Simulation summary

At the HSE06+D3 level, α-WCl6 shows a unit cell volume (hexagonal axes) of 530.9 Å³ and a number of atoms in the cell of 21.

According to r2SCAN, Ti3TaAl2C2 [P3m1] has a unit cell volume (8 atoms) of 111.4 Å³.

According to PBE, inverse perovskite Sc3InN has a unit cell volume (Z = 1) of 89.35 Å³.

At the r2SCAN level, Tb3FeNi2C3 [Cccm] shows a conventional cell volume (Z = 4) of 554.4 Å³.